Simulation summary

## tetragonal MnSbO (#129)
r2SCAN+rVV10 results
magnitude of the Sb quadrupole coupling constant: 356 MHz
max. NQR freq. (Sb): 107 MHz
main component V_zz of the EFG tensor at O: -4.60 ×10²¹ V/m²
η_Q(O): 0.00
magnitude of the O quadrupole coupling constant: 2.85 MHz
max. NQR freq. (O): 0.854 MHz

## triclinic C14H13NO4S (#2)
r2SCAN+rVV10 results
magnitude of the S quadrupole coupling constant: 6.19 MHz
max. NQR freq. (S): 3.12 MHz

## TiOCl (Pmmn)
r2SCAN+U+rVV10 results
magnitude of the O quadrupole coupling constant: 1.05 MHz
max. NQR freq. (O): 0.313 MHz
main component V_zz of the EFG tensor at Cl: -3.86 ×10²¹ V/m²
η_Q(Cl): 0.31
magnitude of the Cl quadrupole coupling constant: 7.63 MHz
max. NQR freq. (Cl): 3.87 MHz

## triclinic MgAl2VO6 (#1)
r2SCAN+U results
magnitude of the V quadrupole coupling constant: 9.46 MHz
max. NQR freq. (V): 2.03 MHz

## monoclinic Rb2NbI4Cl2 (#12)
r2SCAN+rVV10 results
magnitude of the Nb quadrupole coupling constant: 16.3 MHz
max. NQR freq. (Nb): 2.71 MHz
main component V_zz of the EFG tensor at I: 30.5 ×10²¹ V/m²
η_Q(I): 0.17
magnitude of the I quadrupole coupling constant: 507 MHz
max. NQR freq. (I): 151 MHz

## Ti4CoNi (F-43m)
r2SCAN meta-GGA results
magnitude of the Ni quadrupole coupling constant: 6.36 MHz
max. NQR freq. (Ni): 3.18 MHz

## tetragonal CaZrCo4P4 (#123)
r2SCAN meta-GGA results
magnitude of the Zr quadrupole coupling constant: 17.3 MHz
max. NQR freq. (Zr): 5.19 MHz
main component V_zz of the EFG tensor at Co: -2.09 ×10²¹ V/m²
η_Q(Co): 0.55
magnitude of the Co quadrupole coupling constant: 21.2 MHz
max. NQR freq. (Co): 4.41 MHz

## triclinic C10H13IO5S (#2)
r2SCAN+rVV10 results
magnitude of the I quadrupole coupling constant: 913 MHz
max. NQR freq. (I): 273 MHz